With r²SCAN+rVV10, we obtain for tetragonal strontium zinc antimonide (SrZnSb2) (I4/mmm) a L* (CIELAB colour) of 63, an a* (CIELAB colour) of 2, a yellowness (b*) of -17 and a chroma in the CIE L*a*b* colour space of 17. With r²SCAN, we obtain for orthorhombic intermetallic La4PtAg3 (Pmm2) a L* (CIELAB colour) of 74, an a* (CIELAB colour) of 6, a yellowness (b*) of 6 and a chroma in the CIE L*a*b* colour space of 8. Calculations on Mo4Rh5Zn (P4/mmm) with r²SCAN yield a L* (CIELAB colour) of 85, an a* (CIELAB colour) of -1, a yellowness (b*) of 1 and a chroma in the CIE L*a*b* colour space of 1. With r²SCAN, we obtain for tetragonal HfZrGe2Sb2 (P4mm) a L* (CIELAB colour) of 76, an a* (CIELAB colour) of 1, a yellowness (b*) of -2 and a chroma in the CIE L*a*b* colour space of 2. Calculations on hexagonal intermetallic YNiCu4 (P-6m2) with r²SCAN yield a L* (CIELAB colour) of 82, an a* (CIELAB colour) of -3, a yellowness (b*) of 2 and a chroma in the CIE L*a*b* colour space of 3. With r²SCAN, we obtain for cubic barium calcium tantalum oxide (Ba4CaTa3O12) (Im-3m) a L* (CIELAB colour) of 36, an a* (CIELAB colour) of -1, a yellowness (b*) of -8 and a chroma in the CIE L*a*b* colour space of 8. Calculations on Y2CTe (R3m) with r²SCAN yield a L* (CIELAB colour) of 63, an a* (CIELAB colour) of 9, a yellowness (b*) of -1 and a chroma in the CIE L*a*b* colour space of 9. With r²SCAN, we obtain for NiPd3Al4 (P4/mmm) a L* (CIELAB colour) of 67, an a* (CIELAB colour) of 23, a yellowness (b*) of 5 and a chroma in the CIE L*a*b* colour space of 23.